crystal & space group & theory & result \\
\hline
Cu3Au-type TaIr$_{3}$ & - & r²SCAN+SOC & volume of the conventional unit cell (4 atoms) 59.21 Å³; volume per atom 14.80 Å³ \\
ilmenite zinc tin trioxide & - & r²SCAN+rVV10 & volume of the conventional unit cell (hexagonal axes) 338.7 Å³; number of formula units Z 6 \\
NaBeAsO4 & R3 & r2SCAN meta-GGA & volume of the conventional unit cell (hexagonal axes, 126 atoms) 1520 Å³ \\
Bi$_{2}$GaSnTe$_{6}$ & No. 2 & r²SCAN+rVV10 & volume of the conventional unit cell 676.4 Å³; number of atoms in the cell 20 \\